Computed values

Crystal  Symmetry  Functional  Result  experiment
Mn3K2S4  P2/c, monoclinic  r2SCAN meta-GGA  energy above the convex hull 0.0 meV/atom; cohesive energy per atom 3.88 eV per atom; ρ 2.92 g/cm³  Mn3K2S4 (orthorhombic): density 2.85 g/cm³ (single crystal, pycnometry)
KNiVO4·H2O  Pmn21, orthorhombic  r2SCAN+U  energy above the convex hull 13 meV/atom; ρ 3.35 g/cm³  -